Sr2Mg4Sn3Ge (P-4m2) / DFT-r2SCAN / real part of the dielectric function at 633 nm 13 / imaginary part of the dielectric constant at a wavelength of 633 nm 12
Ca4MgTe5 (R-3m, #166) / r²SCAN+rVV10 / electron DOS effective mass 1.0 m0 / effective density of states in the conduction band at 300 K 2.6e+19 cm^-3 / CB1–CB2 separation 0.43 eV / effective hole mass 0.64 m0 / hole DOS mass mdh 0.70 m0 / effective valence band density of states (300 K) 1.5e+19 cm^-3
Yb2CuGe6 (C2/m, #12) / DFT-r2SCAN / 5d-projected local density of states at the Fermi level per eV per ytterbium atom 0.38 / 4f-projected local density of states at the Fermi level per eV per ytterbium atom 1.21 / 3d-projected local density of states at the Fermi level per eV per copper atom 0.12 / 4s-projected local density of states at the Fermi level per eV per germanium atom 0.025 / 4p-projected local density of states at the Fermi level per eV per germanium atom 0.23
Na6O(SeO4)2 (Fm-3m, #225) / DFT-r2SCAN / Se 4p PDOS per atom integrated over occupied states 1.4 / centre of gravity of the occupied Se 4p states with respect to the top of the valence band -7.06 eV / O 2p PDOS per atom integrated over occupied states 5.0 / centre of gravity of the occupied O 2p states with respect to the top of the valence band -3.64 eV
Y3AuO (Cmcm, #63) / Boltzmann equation in r²SCAN+rVV10 / Wigner coherence term as a fraction of the total lattice thermal conductivity at 300 K (r2SCAN, Boltzmann transport) 5.44 % / average phonon broadening relative to mode frequency at 300 K from the BTE with the r2SCAN functional 2.48 %
Ge2VO6 (C2/c, #15) / r²SCAN+U (remark: has imaginary modes; without LO-TO splitting) / highest optical phonon frequency at Γ 984 cm-1
Ta2VO6 (P-31m, #162) / r²SCAN+U / electric field gradient Vzz at Ta 14.7 ×10²¹ V/m² / EFG asymmetry parameter η at the Ta site 0.00 / size of the Ta NMR quadrupolar coupling CQ 1126 MHz / frequency of the uppermost Ta NQR line 241 MHz / electric field gradient Vzz at V 0.37 ×10²¹ V/m² / EFG asymmetry parameter η at the V site 0.00
ZrCoCuSi2 (I-4m2) / DFT-r2SCAN / electric field gradient Vzz at Zr 1.61 ×10²¹ V/m² / EFG asymmetry parameter η at the Zr site 0.00 / size of the Zr NMR quadrupolar coupling CQ 6.84 MHz / frequency of the uppermost Zr NQR line 2.05 MHz / electric field gradient Vzz at Co -2.52 ×10²¹ V/m² / EFG asymmetry parameter η at the Co site 0.00
Pd2ZrGa (Fm-3m, #225), (100) slab, ZrGa-terminated, with 2 Pd beneath / DFT-r2SCAN / WF 3.63 eV
Nb2Si3Sb (P4mm, #99) / DFT-PBEsol / E_f -0.52 eV atom⁻¹
Ni6PdPt3 (P2_1/m, #11) / DFT-r2SCAN / electronic density of states at the Fermi level N(EF) 0.90 per eV per atom
CaSeO4 (I41/a), N on O's site, in equilibrium with the phases into which the crystal would decompose / r²SCAN with HSE06 band edges (remark: further charges may be stable) / formation energy for EF in the middle of the band gap 5.05 eV